First-principles data

Compound & Symmetry & System & Method & Remark & Result \\
\hline
Sb2Zn3 & P-421m & - & r2SCAN & - & fraction of incident sunlight absorbed by an opaque specimen 52 %; visible light transmittance of a 10 nm film 17 %; spectral width of the hyperbolic regime 0.00 eV; average imaginary part of the interband relative permittivity (800–2500 nm) 7.6 \\
Sc2Te3 & Immm & at a temperature of 600 K & r2SCAN+rVV10 & - & upper cut-off frequency enclosing 50% of the integrated spectral thermal conductivity κ(ω) for 100 nm grains 63 1/cm; upper cut-off frequency enclosing 90% of the integrated spectral thermal conductivity κ(ω) for 100 nm grains 128 1/cm \\
monoclinic Ga2O3 & - & Zr(Ga)–In(Ga) pair & HSE06 & - & pair binding energy (energy cost of separating the pair) for Fermi level at the host's own trapped hole's level 0.00 eV; pair binding energy (energy cost of separating the pair) for Fermi energy at mid-gap 0.00 eV; pair binding energy (energy cost of separating the pair) for Fermi energy at the conduction band edge 0.00 eV; pair binding energy (energy cost of separating the pair) for neutral pair from neutral constituents 0.00 eV \\
NaTlIrF6 & P-31c & - & r2SCAN & - & ab-plane hole mass 5.0 m_e; hole effective mass along the c axis 3.0 m_e \\
BaCaTe4 & P4/nbm & (102) slab & r2SCAN & - & E_surf 0.42 J m⁻² \\
Mo9O26 & P2/c & - & r2SCAN+U & - & theoretical Eg 0.32 eV \\
tetragonal TiAlN2 (001) [rock salt (100)]/ferroelectric orthorhombic ZrO2 (110) & - & - & r2SCAN+rVV10 with HSE06 band edges & this method failed a lab check: a barrier's change between two metals on one substrate & ΦBn 1.16 eV; ΦBp 4.34 eV \\
CrRhSnO6 & P42nm & - & r2SCAN+U & - & electronic density of states at the Fermi level N(EF) 0.056 per eV per atom \\
Ca3Ir4Sn4 & I-43m & - & r2SCAN & - & electronic density of states at the Fermi level N(EF) 0.67 per eV per atom \\
O5SeTa & P1 & free holes & HSE06 + SOC & The holes are so heavy that they may hop rather than move in bands, which the calculation assumes & 300 K Seebeck coefficient when doped to 1e+18 carriers per cubic centimeter 728 μV/K; 300 K Seebeck coefficient when doped to 1e+19 carriers per cubic centimeter 530 μV/K; 300 K Seebeck coefficient when doped to 1e+20 carriers per cubic centimeter 332 μV/K; 300 K Seebeck coefficient when doped to 1e+21 carriers per cubic centimeter 143 μV/K \\
CdF6Pt & R-3 & mobile electrons & r2SCAN + SOC & - & 900 K Seebeck coefficient when doped to 1e+18 carriers per cubic centimeter -822 μV/K; 900 K Seebeck coefficient when doped to 1e+19 carriers per cubic centimeter -624 μV/K; 900 K Seebeck coefficient when doped to 1e+20 carriers per cubic centimeter -425 μV/K; 900 K Seebeck coefficient when doped to 1e+21 carriers per cubic centimeter -228 μV/K \\
tungstenite (S2W) & P63/mmc & As(S), growth conditions giving the lowest defect formation energy & r2SCAN+rVV10 with HSE06 band edges & - & formation energy with the Fermi level at midgap 0.21 eV \\
AgCuO4Y2 & P-6m2 & - & r2SCAN shifted to the HSE06 gap & - & refractive index n (λ → ∞) 2.05; electronic part of the relative permittivity (εel) 4.20; refractive index at a wavelength of 589 nm 2.12; birefringence in the long-wavelength limit 0.096; double refraction for 589 nm light 0.122; V-number 19 \\
Sb3Se6Y & P21/m & - & diffusion Monte Carlo on cohesion (with LDA's fixed nodes, against r2SCAN+rVV10) & - & change in cohesive energy on going from DFT to diffusion QMC -0.23 eV/atom \\
BaTa2N4 & Cc & - & r2SCAN & - & electronic part of the relative permittivity (εel) 5.19; ionic permittivity 6.63; refractive index 2.28; refractive index anisotropy (Δn) 0.148; normal-incidence reflectivity from ε∞ 0.152; αel 18.9 Å³ per formula unit \\
AuLaS2 & Pnnm & - & r2SCAN+rVV10 & - & VB1–VB2 splitting 0.00 eV \\
Cs2Dy2S6U & C2/m & - & r2SCAN+rVV10 & 4f levels left out & formation energy relative to the convex hull 0.0 meV/atom; volumetric mass density 4.96 g/cm3; total moment (4f moments not included) 0.00 μB per formula unit; E_form (SOC) -2.070 eV/atom \\
Li2Mo2O10U & P-1 & mobile electrons & HSE06 + SOC & The electrons are so heavy that they may hop rather than move in bands, which the calculation assumes & 900 K Seebeck coefficient when doped to 1e+18 carriers per cubic centimeter -788 μV/K; 900 K Seebeck coefficient when doped to 1e+19 carriers per cubic centimeter -590 μV/K; 900 K Seebeck coefficient when doped to 1e+20 carriers per cubic centimeter -391 μV/K; 900 K Seebeck coefficient when doped to 1e+21 carriers per cubic centimeter -187 μV/K \\
AsGa3PSb & P3m1 & - & PET-MAD-S 1.6 (machine-learned potential) & - & C44 35.14 GPa; Poisson's ratio (Voigt–Reuss–Hill average) 0.243; Vickers hardness (empirical model) 5.802 GPa; polycrystalline longitudinal sound velocity 4.726 km s⁻¹; transverse acoustic velocity vT in polycrystalline form 2.755 km s⁻¹; Debye characteristic temperature from elastic data 315.9 K \\
LiNa2Se4V & I-42m & - & LDA & doubtful: it includes the strain energy of another functional's geometry & E_f -0.80 eV/atom \\
SiO2 (100) (P41212) grown on tetragonal AlInAs2 (112) [zincblende (110)] & - & - & r2SCAN+rVV10 & - & shortest nearest-neighbour distance across the interface 1.72 Å \\
F4Pd & Fdd2 & - & r2SCAN shifted to the HSE06 gap & - & index of refraction along a at a wavelength of 589 nm 2.15; refractive index along the b axis at 589 nm 2.14; refractive index at 589 nm for light polarized along c 2.01 \\
CuSi & Immm & - & r2SCAN & - & first-neighbor distance r(Si–Si) 2.40 Å; NN Cu–Si separation 2.43 Å \\
CaF2-type NiSi2 & - & +4.5% shear deformation between [110] and [001] & HISS & - & lowest zone-center optical phonon frequency (negative if imaginary) 305.9 1/cm \\